ZnV4S8 (#216) | r²SCAN | density 3.75 g/cm³ | energy above competing phases -22 meV/atom | cohesive energy 4.51 eV/atom
Ti3Sn7O20 (#65) | r²SCAN | electron effective mass 2.00 electron masses